First-principles data

Formula; Space group; Case; Theory; Donor level (+1/0) above E_v [eV]; Donor level (+1/0) below E_c [eV]; Acceptor level (0/-1) above E_v [eV]; Acceptor level (0/-1) below E_c [eV]
O3-RhNaO2; R-3m; F-for-O substitution (F_O); r2SCAN with HSE06 band edges; 1.80; 1.42; 2.30; 0.92